Simulation summary

Calculations on Ba$_{2}$SmInS$_{5}$ in Cmc2$_{1}$, no. 36 with r2SCAN+rVV10 shifted to the HSE06 gap (remark: 4f levels left out) yield a calculated absorption onset relative to the band gap of 0.13 eV, a direct absorption onset at α = 10 μm⁻¹ of 3.77 eV, an absorption coefficient at 589 nm from direct transitions of 0.00 per μm and a limiting efficiency of a 0.5-micrometre-thick solar cell based on the direct absorption spectrum of 7.9 %. Calculations on RbDy$_{2}$Ag$_{3}$Te$_{5}$ in Cmcm, no. 63 with r2SCAN+rVV10 shifted to the HSE06 gap (remark: 4f levels left out) yield a calculated absorption onset relative to the band gap of 0.50 eV, a direct absorption onset at α = 10 μm⁻¹ of 2.51 eV, an absorption coefficient at 589 nm from direct transitions of 1.7 per μm and a limiting efficiency of a 0.5-micrometre-thick solar cell based on the direct absorption spectrum of 16.4 %. With r2SCAN+rVV10 shifted to the HSE06 gap, we obtain for K$_{2}$In$_{3}$GaBr$_{6}$ in C2/m, no. 12 a calculated absorption onset relative to the band gap of 0.03 eV, a direct absorption onset at α = 10 μm⁻¹ of 3.43 eV, an absorption coefficient at 589 nm from direct transitions of 0.00 per μm and a limiting efficiency of a 0.5-micrometre-thick solar cell based on the direct absorption spectrum of 9.4 %. With r2SCAN+rVV10 shifted to the HSE06 gap, we obtain for Cs3Nb2S11 in P21/c a calculated absorption onset relative to the band gap of 0.02 eV, a direct absorption onset at α = 10 μm⁻¹ of 2.90 eV, an absorption coefficient at 589 nm from direct transitions of 0.00 per μm and a limiting efficiency of a 0.5-micrometre-thick solar cell based on the direct absorption spectrum of 14.0 %. Calculations on Tl3Pr2TmTe6 in C2/m with r2SCAN+rVV10 shifted to the HSE06 gap (remark: 4f levels left out) yield a calculated absorption onset relative to the band gap of 1.22 eV, a direct absorption onset at α = 10 μm⁻¹ of 2.66 eV, an absorption coefficient at 589 nm from direct transitions of 0.30 per μm and a limiting efficiency of a 0.5-micrometre-thick solar cell based on the direct absorption spectrum of 6.8 %. With r2SCAN shifted to the HSE06 gap, we obtain for Cu$_{2}$InAlSe$_{4}$ in I-42m, no. 121 a calculated absorption onset relative to the band gap of 0.03 eV, a direct absorption onset at α = 10 μm⁻¹ of 2.39 eV, an absorption coefficient at 589 nm from direct transitions of 6.2 per μm and a limiting efficiency of a 0.5-micrometre-thick solar cell based on the direct absorption spectrum of 31.7 %. With r2SCAN+U+rVV10 shifted to the HSE06 gap, we obtain for NaTlMoBr$_{6}$ in P-31c, no. 163 a calculated absorption onset relative to the band gap of 0.02 eV, a direct absorption onset at α = 10 μm⁻¹ of 1.18 eV, an absorption coefficient at 589 nm from direct transitions of 23 per μm and a limiting efficiency of a 0.5-micrometre-thick solar cell based on the direct absorption spectrum of 19.6 %. Calculations on Na$_{5}$AuCl$_{4}$ in I4/mmm, no. 139 with r2SCAN shifted to the HSE06 gap + SOC yield a calculated absorption onset relative to the band gap of 0.84 eV, a direct absorption onset at α = 10 μm⁻¹ of 3.13 eV, an absorption coefficient at 589 nm from direct transitions of 0.00 per μm and a limiting efficiency of a 0.5-micrometre-thick solar cell based on the direct absorption spectrum of 2.7 %. Calculations on BaAs$_{2}$P in C2/m, no. 12 with r2SCAN+rVV10 shifted to the HSE06 gap yield a calculated absorption onset relative to the band gap of 0.70 eV, a direct absorption onset at α = 10 μm⁻¹ of 1.97 eV, an absorption coefficient at 589 nm from direct transitions of 17 per μm and a limiting efficiency of a 0.5-micrometre-thick solar cell based on the direct absorption spectrum of 14.3 %. With r2SCAN+rVV10 shifted to the HSE06 gap, we obtain for cadmium diarsenide (CdAs$_{2}$) in I4$_{1}$22, no. 98 a calculated absorption onset relative to the band gap of 0.82 eV, a direct absorption onset at α = 10 μm⁻¹ of 2.15 eV, an absorption coefficient at 589 nm from direct transitions of 9.1 per μm and a limiting efficiency of a 0.5-micrometre-thick solar cell based on the direct absorption spectrum of 13.7 %. Calculations on ZrSeS$_{2}$ in P2$_{1}$/m, no. 11 with r2SCAN+rVV10 shifted to the HSE06 gap yield a calculated absorption onset relative to the band gap of 0.50 eV, a direct absorption onset at α = 10 μm⁻¹ of 2.45 eV, an absorption coefficient at 589 nm from direct transitions of 8.2 per μm and a limiting efficiency of a 0.5-micrometre-thick solar cell based on the direct absorption spectrum of 18.9 %. Calculations on Co$_{3}$OF$_{5}$ in P-1, no. 2 with r2SCAN+U shifted to the HSE06 gap yield a calculated absorption onset relative to the band gap of 0.15 eV, a direct absorption onset at α = 10 μm⁻¹ of 2.72 eV, an absorption coefficient at 589 nm from direct transitions of 0.00 per μm and a limiting efficiency of a 0.5-micrometre-thick solar cell based on the direct absorption spectrum of 9.0 %. Calculations on Rb$_{2}$Pd$_{3}$Se$_{4}$ in Fddd, no. 70 with r2SCAN+rVV10 shifted to the HSE06 gap yield a calculated absorption onset relative to the band gap of 0.22 eV, a direct absorption onset at α = 10 μm⁻¹ of 2.18 eV, an absorption coefficient at 589 nm from direct transitions of 9.4 per μm and a limiting efficiency of a 0.5-micrometre-thick solar cell based on the direct absorption spectrum of 22.6 %. With r2SCAN shifted to the HSE06 gap, we obtain for AuV2S4 in Imm2 a calculated absorption onset relative to the band gap of 0.45 eV, a direct absorption onset at α = 10 μm⁻¹ of 1.35 eV, an absorption coefficient at 589 nm from direct transitions of 19 per μm and a limiting efficiency of a 0.5-micrometre-thick solar cell based on the direct absorption spectrum of 17.7 %. With r2SCAN+rVV10 shifted to the HSE06 gap, we obtain for LaMnInSe$_{3}$ in P2$_{1}$/m, no. 11 a calculated absorption onset relative to the band gap of 0.43 eV, a direct absorption onset at α = 10 μm⁻¹ of 2.76 eV, an absorption coefficient at 589 nm from direct transitions of 0.11 per μm and a limiting efficiency of a 0.5-micrometre-thick solar cell based on the direct absorption spectrum of 13.4 %. Calculations on Mn$_{2}$IrS$_{6}$ in P-1, no. 2 with r2SCAN+rVV10 shifted to the HSE06 gap yield a calculated absorption onset relative to the band gap of 0.00 eV, a direct absorption onset at α = 10 μm⁻¹ of 1.33 eV, an absorption coefficient at 589 nm from direct transitions of 29 per μm and a limiting efficiency of a 0.5-micrometre-thick solar cell based on the direct absorption spectrum of 23.8 %. Calculations on Ca$_{2}$RuIrO$_{6}$ in C2/m, no. 12 with r2SCAN shifted to the HSE06 gap yield a calculated absorption onset relative to the band gap of 0.28 eV, a direct absorption onset at α = 10 μm⁻¹ of 1.81 eV, an absorption coefficient at 589 nm from direct transitions of 16 per μm and a limiting efficiency of a 0.5-micrometre-thick solar cell based on the direct absorption spectrum of 23.6 %. With r2SCAN+rVV10 shifted to the HSE06 gap, we obtain for In$_{3}$ICl$_{2}$ in I4/mmm, no. 139 a calculated absorption onset relative to the band gap of 0.46 eV, a direct absorption onset at α = 10 μm⁻¹ of 2.51 eV, an absorption coefficient at 589 nm from direct transitions of 5.8 per μm and a limiting efficiency of a 0.5-micrometre-thick solar cell based on the direct absorption spectrum of 23.0 %. Calculations on RbAg2F4 in C2/c with r2SCAN shifted to the HSE06 gap yield a calculated absorption onset relative to the band gap of 0.02 eV, a direct absorption onset at α = 10 μm⁻¹ of 1.77 eV and a limiting efficiency of a 0.5-micrometre-thick solar cell based on the direct absorption spectrum of 24.7 %. Calculations on RbCdGeP$_{2}$ in P-1, no. 2 with r2SCAN+rVV10 shifted to the HSE06 gap yield a calculated absorption onset relative to the band gap of 0.38 eV, a direct absorption onset at α = 10 μm⁻¹ of 2.49 eV, an absorption coefficient at 589 nm from direct transitions of 1.3 per μm and a limiting efficiency of a 0.5-micrometre-thick solar cell based on the direct absorption spectrum of 17.8 %. Calculations on NiP$_{3}$O$_{9}$ in P-1, no. 2 with r2SCAN+U shifted to the HSE06 gap yield a calculated absorption onset relative to the band gap of 0.01 eV, a direct absorption onset at α = 10 μm⁻¹ of 1.51 eV, an absorption coefficient at 589 nm from direct transitions of 12 per μm and a limiting efficiency of a 0.5-micrometre-thick solar cell based on the direct absorption spectrum of 32.4 %. Calculations on Ca$_{4}$PdN$_{2}$ in Cmcm, no. 63 with r2SCAN shifted to the HSE06 gap yield a calculated absorption onset relative to the band gap of 0.17 eV, a direct absorption onset at α = 10 μm⁻¹ of 1.04 eV, an absorption coefficient at 589 nm from direct transitions of 32 per μm and a limiting efficiency of a 0.5-micrometre-thick solar cell based on the direct absorption spectrum of 22.8 %. With r2SCAN+rVV10 shifted to the HSE06 gap, we obtain for KZnRuCl6 in P312 a calculated absorption onset relative to the band gap of 0.03 eV, a direct absorption onset at α = 10 μm⁻¹ of 2.29 eV, an absorption coefficient at 589 nm from direct transitions of 2.3 per μm and a limiting efficiency of a 0.5-micrometre-thick solar cell based on the direct absorption spectrum of 11.9 %. With r2SCAN+rVV10 shifted to the HSE06 gap, we obtain for Cs$_{2}$NbTe$_{3}$ in Cmcm, no. 63 a calculated absorption onset relative to the band gap of 0.29 eV, a direct absorption onset at α = 10 μm⁻¹ of 1.79 eV, an absorption coefficient at 589 nm from direct transitions of 4.6 per μm and a limiting efficiency of a 0.5-micrometre-thick solar cell based on the direct absorption spectrum of 24.3 %.